## SrSn3Se4 [Pm, No. 6]
r2SCAN results
magnetic moment per formula unit: 0.00 μB

## Tl2GeF6 [Fm-3m, No. 225]
r2SCAN results
magnetic moment per formula unit: 0.00 μB